Calculated properties

When RbMnSeCl6 in P1 is calculated with r2SCAN+U+rVV10, the effective density of valence states at 300 K is 3.9e+20 per cm³, the distance to the next valence band of its spin is 1.05 eV and the distance to the valence top of the other spin is 0.10 eV.